Simulation summary

[PET-OMat-S (machine-learned potential)] orthorhombic Pd2 Ta1 Zn1 (space group Fmmm, No. 69): volume of the conventional unit cell (Z = 4) = 246.3 Å³
[r²SCAN] Na3LiTe2 (space group P-4m2): volume of the conventional unit cell = 179.4 Å³, number of atoms in the cell = 6, volume per atom = 29.90 Å³